DFT results

formula; space group; method; result
Br4 Te1; I-43m; r2SCAN+D4; conventional cell volume (40 atoms) 1409 Å³
tungsten phosphide (WP); Fm-3m; MACE-MPA-0 (machine-learned potential); "conventional cell volume 121.3 Å³; number of atoms in the cell 8"